DFT results

When monoclinic titanium tritelluride (TiTe3) (No. 11) is calculated with r2SCAN+D4, the exfoliation energy per unit area is 20.5 meV/Å² and the E_exf (no vdW term) is 7.59 meV/Å².
We ran r2SCAN+rVV10 on triclinic BaCuGa (No. 2) and found that its exfoliation energy per unit area is 35.7 meV/Å², its energy of exfoliation is 112 meV per atom, its density of states D(EF) of the free-standing layer is 0.74 per eV per atom, its work function of the layer is 2.29 eV and its layer thickness between outermost atomic planes is 5.23 Å.
When rhombohedral MnHf3S8 (No. 166) is calculated with r2SCAN+rVV10, the exfoliation energy per unit area is 18.5 meV/Å².
We ran r2SCAN+rVV10 on monoclinic NiMnFeS3 (No. 11) and found that its exfoliation energy per unit area is 21.8 meV/Å², its energy of exfoliation is 67 meV per atom, its single-layer ionisation potential is 5.31 eV and its monolayer EA is 5.20 eV.
We ran r2SCAN+rVV10 on 1T-chromium ditelluride and found that its exfoliation energy per unit area is 27.5 meV/Å² and its E_exf (no vdW term) is 11.4 meV/Å².
When VBi (Pmma) is calculated with r2SCAN+rVV10, the exfoliation energy per unit area is 30.1 meV/Å², the energy of exfoliation is 87 meV per atom, the density of states D(EF) of the free-standing layer is 0.39 per eV per atom, the work function of the layer is 4.19 eV and the monolayer total magnetic moment is 0.11 μB per formula unit.
When monoclinic AgTa2Se2S4 (No. 12) is calculated with r2SCAN+rVV10, the exfoliation energy per unit area is 21.8 meV/Å², the energy of exfoliation is 76 meV per atom, the density of states D(EF) of the free-standing layer is 0.51 per eV per atom, the work function of the layer is 5.53 eV and the layer thickness between outermost atomic planes is 3.61 Å.
When trigonal MnNbCl6 (No. 163) is calculated with r2SCAN+U+rVV10, the exfoliation energy per unit area is 11.7 meV/Å².